First-principles data

r²SCAN with independent particles and HSE06's gap, at long wavelengths gives tetragonal Li2CuNbS4 (P-42m) a Δn(ω→0) in the IPA of 0.199 and an independent-particle refractive index in the long-wavelength limit of 2.11. GGA-PBEsol predicts that tetragonal CsPd5PbS2 (P4/mmm) has a magnetic moment per atom of 0.00 μB/atom.